Calculated properties

| Crystal | Space group | Functional | Remark | Result |
|---|---|---|---|---|
| GaAlNi8Y4Ge6 | I-42m | r2SCAN meta-GGA | - | volume of the unit cell (40 atoms) 629.9 Å³ |
| barium trisulfide | P-421m | DFT (PBEsol) | - | volume of the unit cell (Z = 2) 189.0 Å³ |
| AgCdGaTe3 | P1 | HSE06 hybrid DFT | - | volume of the unit cell 194.4 Å³; number of formula units Z 1 |
| InAl2BN4 | P-42m | CHGNet 0.3.0 (machine-learned potential) | - | volume of the unit cell 83.93 Å³; number of formula units Z 1; volume per atom 10.49 Å³ |
| Mn3Pt2 | P4/mmm | r2SCAN meta-GGA | not the ground state; doubtful | volume of the unit cell (Z = 2) 150.6 Å³; volume per atom 15.06 Å³ |
| Pt8Pd2Co | C2/m | r2SCAN meta-GGA | - | volume of the unit cell (22 atoms) 328.5 Å³ |
| Mg3Pt2Cu | Cmmm | PET-OMat-S (machine-learned potential) | - | volume of the unit cell 190.0 Å³; number of atoms in the cell 12 |
| Lu4AgLi3Se8 | P-3m1 | mBEEF | - | volume of the unit cell 358.3 Å³; number of atoms in the cell 16; volume per atom 22.39 Å³ |
| Ca2SbI | R-3m | r2SCAN meta-GGA | - | volume of the unit cell (hexagonal axes) 420.6 Å³; number of atoms in the cell 12 |
| In2MgBa | Fm-3m | SOGGA11 | - | volume of the unit cell 504.4 Å³; number of atoms in the cell 16 |
| LaMg3Sb3 | R-3 | r2SCAN+rVV10 | - | volume of the unit cell (hexagonal axes) 1294 Å³; number of atoms in the cell 42; volume per atom 30.80 Å³ |
| LaBaO2Cl | P4mm | r2SCAN+rVV10 | - | volume of the unit cell (Z = 1) 126.3 Å³ |
| Sn3Zr2S4Se6 | P3m1 | PET-OMat-S+D3(BJ) (machine-learned potential) | - | volume of the unit cell (Z = 1) 361.1 Å³ |
| Nb3C7 | Pmmm | DFT (PBE) | - | volume of the unit cell (20 atoms) 265.6 Å³ |
| Mg3Hg5S7Se | P3m1 | SG4 | - | volume of the unit cell (16 atoms) 395.7 Å³ |
| HfZrPd12In2 | I4/mmm | MACE-MPA-0 (machine-learned potential) | - | volume of the unit cell 529.3 Å³; number of atoms in the cell 32 |
| sodium metatantalate | R-3 | r2SCAN meta-GGA | - | volume of the unit cell (hexagonal axes) 384.0 Å³; number of atoms in the cell 30 |
| PtCo2Cu2Al5 | C2/m | r2SCAN meta-GGA | - | volume of the unit cell (Z = 2) 269.6 Å³ |
| InTl2Sc3S6 | C2/m | r2SCAN+rVV10 | - | volume of the unit cell 544.6 Å³; number of atoms in the cell 24; volume per atom 22.69 Å³ |
| GaInO2 | R-3m | HISS | - | volume of the unit cell (hexagonal axes) 148.1 Å³; number of atoms in the cell 12 |
| Al4SbPS3 | P-6m2 | DFT (PBE) | - | volume of the unit cell (9 atoms) 190.0 Å³ |
| SnMn2AgSe4 | I-42m | r2SCAN+rVV10 | - | volume of the unit cell (Z = 2) 429.8 Å³ |
| 6R-lead diiodide | - | PBE+D3(BJ) | - | volume of the unit cell (hexagonal axes, 9 atoms) 379.3 Å³; volume per atom 42.15 Å³ |
| In4NPAs2 | P-42m | r2SCAN meta-GGA | - | volume of the unit cell 192.6 Å³; number of atoms in the cell 8 |